Simulation summary

crystal; space group; case; theory; result
RuPt3; Pmmm; -; r²SCAN; "lowest optical phonon at the zone centre (negative if imaginary) 89.98 cm⁻¹; mean linear thermal expansion coefficient at 300 K 8.397 10⁻⁶/K; mean Grüneisen parameter at 300 K 2.621; heat capacity at constant pressure at 300 K 101.56 J/(mol K); entropy at 298.15 K 152.16 J/(mol K)"
KCoO2; P4/nmm; -; r2SCAN+U; "vibrational entropy (50 K) 6.4 J/(mol K); vibrational entropy (100 K) 24.8 J/(mol K); vibrational entropy (200 K) 63.2 J/(mol K); vibrational entropy (298 K) 93.6 J/(mol K); vibrational entropy (600 K) 156.0 J/(mol K); vibrational entropy (1000 K) 205.2 J/(mol K)"
CuS; P63/mmc; -; PBEsol+DMFT; electronic heat capacity coefficient γ 3.340 mJ/(mol K²)
In2S2Te; I41md; -; GGA-PBEsol; "lowest optical phonon at the zone centre (negative if imaginary) 27.93 cm⁻¹; mean linear thermal expansion coefficient at 300 K 7.098 10⁻⁶/K; mean Grüneisen parameter at 300 K 0.282; heat capacity at constant pressure at 300 K 116.85 J/(mol K); entropy at 298.15 K 201.45 J/(mol K)"
WMo5; P-3m1; -; PBEsol+DMFT; electronic heat capacity coefficient γ 7.860 mJ/(mol K²)
Mg2GeSe4; I-42m; -; r2SCAN+rVV10; "isochoric heat capacity (50 K) 57.4 J/(mol K); isochoric heat capacity (100 K) 105.0 J/(mol K); isochoric heat capacity (200 K) 148.4 J/(mol K); isochoric heat capacity (298 K) 161.7 J/(mol K); isochoric heat capacity (600 K) 171.5 J/(mol K); isochoric heat capacity (1000 K) 173.6 J/(mol K)"
Hf2MnRu; Fm-3m; -; PBEsol+DMFT; electronic heat capacity coefficient γ 18.400 mJ/(mol K²)
Ti5Te6Se2; C2/m; on the lattice of Hf5Te6Se2; PBEsol+DMFT; electronic heat capacity coefficient γ 42.15 mJ/(mol K²)
In3AsS3; Cm; -; r2SCAN+rVV10; "isochoric heat capacity (50 K) 60.2 J/(mol K); isochoric heat capacity (100 K) 105.0 J/(mol K); isochoric heat capacity (200 K) 148.4 J/(mol K); isochoric heat capacity (298 K) 161.7 J/(mol K); isochoric heat capacity (600 K) 170.8 J/(mol K); isochoric heat capacity (1000 K) 173.6 J/(mol K)"
CeAu2Cl6; C2/c; -; r2SCAN+rVV10; "energy above hull 92 meV/atom; cohesive energy 3.55 eV/atom; states at Fermi level 0.47 per eV per atom; unenhanced Sommerfeld coefficient 10.08 mJ/(mol K²); density 5.12 g/cm³; formation energy with spin-orbit coupling -1.335 eV/atom"
BaZn2(AsO4)2; P21/c; -; r2SCAN, harmonic, at constant volume; harmonic heat capacity at 298 K by r2SCAN 243 J/(mol K)
Pt5Ni3; Cmmm; -; PBEsol+DMFT; electronic heat capacity coefficient γ 59.984 mJ/(mol K²)